We ran r2SCAN+DMFT at 600 K with a fixed double counting on hexagonal Co$_{2}$Ge (double counting: fixed, bands: r2scan, kelvin: 600) and found that its smaller of the magnetic-ion shares of the valence and conduction band edge states in DMFT, taken as 0 when no gap exists or a wide band sets it is 0.00 % and its electronic heat capacity coefficient by DMFT is 13.5 mJ/(mol K²).

When Sr$_{2}$Ag$_{12}$Al$_{5}$ (R$\bar{3}$m) is calculated with r2SCAN meta-GGA, the E above hull is 18 meV/atom, the atomisation energy per atom is 3.13 eV/atom, the density of states at the Fermi level is 0.28 per eV per atom, the unrenormalized Sommerfeld coefficient γ$_{0}$ is 12.5 mJ/(mol K²) and the mass density is 7.30 g cm⁻³.

We ran r2SCAN meta-GGA on La$_{2}$PdSi (Amm2) and found that its E above hull is 25 meV/atom, its atomisation energy per atom is 4.97 eV/atom, its density of states at the Fermi level is 0.48 per eV per atom, its unrenormalized Sommerfeld coefficient γ$_{0}$ is 4.56 mJ/(mol K²) and its mass density is 6.51 g cm⁻³.

When Ca$_{2}$Zn$_{2}$Al (C2/m) is calculated with r2SCAN meta-GGA, the E above hull is 24 meV/atom, the atomisation energy per atom is 2.44 eV/atom, the density of states at the Fermi level is 0.55 per eV per atom, the unrenormalized Sommerfeld coefficient γ$_{0}$ is 6.50 mJ/(mol K²) and the mass density is 3.38 g cm⁻³.